r²SCAN+rVV10 gives ordered InAs0.75P0.25 (space group P-43m) (calculated at 600 K) a median phonon mean free path for heat conduction of 250 nm, a median velocity of the phonons responsible for heat conduction of 2.2 km/s and a κ-weighted median phonon relaxation time of 120 ps.

DFT-r2SCAN predicts that La3Zn2Al (space group P-3m1) has a free-carrier plasma energy without interband screening of 3.05 eV, a lowest plasmon energy of 11.85 eV, a negative of the ratio of the real to the imaginary part of the permittivity at 633 nm of 0.15, a solar absorptance at zero transmittance of 38 %, a luminous transmittance of a 10 nm thick film of 19 % and a spectral extent of optical hyperbolicity of 0.00 eV.